| formula | symmetry | method | result |
|---|---|---|---|
| osmium manganese silicide Os<sub>2</sub>MnSi | Fm-3m, no. 225 | r2SCAN meta-GGA | volume of the conventional unit cell 206.7 Å³; number of formula units Z 4 |
| indium rhodium titanium oxide InRhTiO<sub>5</sub> | R3m, no. 160 | r2SCAN meta-GGA | volume of the conventional unit cell (hexagonal axes, 24 atoms) 286.1 Å³ |
| Ru-Sn compound RuSn<sub>2</sub> | P4<sub>2</sub>/mnm, no. 136 | DFT (PBE) | volume of the conventional unit cell (6 atoms) 146.1 Å³; volume per atom 24.35 Å³ |
| LiGaSe2 | Fdd2 | PET-OMat-S+D3(BJ) (machine-learned potential) | volume of the conventional unit cell 729.2 Å³; number of atoms in the cell 32 |
| Al3BAs3Sb | Amm2 | r2SCAN meta-GGA | volume of the conventional unit cell (Z = 2) 350.2 Å³ |
| GaSF | P3m1, no. 156 | r2SCAN+D3(BJ) | volume of the conventional unit cell (Z = 1) 57.39 Å³; volume per atom 19.13 Å³ |
| yttrium copper antimonide YCu<sub>2</sub>Sb<sub>2</sub> | Cmcm, no. 63 | r2SCAN meta-GGA | volume of the conventional unit cell (20 atoms) 411.8 Å³ |
| KAg<sub>2</sub>PS<sub>4</sub> | I-42m, no. 121 | DFT (PBE) | volume of the conventional unit cell 374.8 Å³; number of atoms in the cell 16 |